{"formula": "CsAg5F8", "sg": "C2/m", "xc": "r2SCAN", "degree of spin polarization of the current [%]": -100}
{"formula": "Ta6W", "sg": "C2/m", "xc": "r2SCAN", "calculated bandgap energy [eV]": 0.00}
{"formula": "Hf2CTe", "sg": "P63/mmc", "xc": "PBEsol", "E_form [eV/atom]": -0.94}
{"formula": "BaNi2(AsO4)2", "sg": "R-3", "case": "(01-15) surface, ending in O over O, from the bulk band edges", "xc": "HSE06", "surface ionization energy [eV]": 8.42}
{"formula": "Ba3Mo2O9", "sg": "R-3c", "xc": "r2SCAN+rVV10", "magnetic moment [μ_B/atom]": 0.00}
{"formula": "Pt2SeS3", "sg": "P-3m1", "xc": "r2SCAN+D3(BJ)", "V/N [Å3/atom]": 19.3}
{"formula": "C4H6CdO2S4", "sg": "C2/c", "xc": "r2SCAN+rVV10", "root-mean-square displacement of Cd along one axis at 0 K [angstrom]": 0.052, "root-mean-square displacement of H along one axis at 0 K [angstrom]": 0.157, "root-mean-square displacement of C along one axis at 0 K [angstrom]": 0.070, "root-mean-square displacement of O along one axis at 0 K [angstrom]": 0.069, "root-mean-square displacement of S along one axis at 0 K [angstrom]": 0.061}
{"formula": "ThBi2", "sg": "P4/nmm", "xc": "r2SCAN+rVV10", "EFG tensor eigenvalue Vzz for Th [×10²¹ V/m²]": 6.04, "thorium electric field gradient (EFG) asymmetry parameter": 0.00, "size of the Th NMR quadrupolar coupling CQ [MHz]": 455, "highest zero-field quadrupole resonance frequency of the Th nuclei [MHz]": 136}
{"formula": "C10H10N4O6", "sg": "Fdd2", "xc": "r2SCAN+rVV10 shifted to the HSE06 gap", "direct absorption edge (α = 1 μm⁻¹) [eV]": 3.44, "calculated onset–gap separation (E_onset − E_gap) [eV]": 0.05, "direct absorption edge (α = 10 μm⁻¹) [eV]": 4.75, "direct absorption coefficient at 589 nm [per μm]": 0.00, "ideal solar cell efficiency η (thickness L = 0.5 μm, direct absorption) [%]": 1.2}
{"formula": "ScHf3Si4", "sg": "Pm", "xc": "r2SCAN", "elastic constant C46 [GPa]": -1.2}
{"formula": "cadmium(II) bromide", "sg": "R-3m", "xc": "r2SCAN+rVV10", "linear pressure coefficient of Eg [meV/GPa]": 3.6, "calculated dE_g/d ln V [eV]": -0.07, "calculated dE_g^dir/d ln V [eV]": -0.07, "modulus of hydrostatic compression [GPa]": 19.3}
{"formula": "Pd on BAs(110)", "xc": "r2SCAN", "specific interfacial energy [J m⁻²]": -0.54}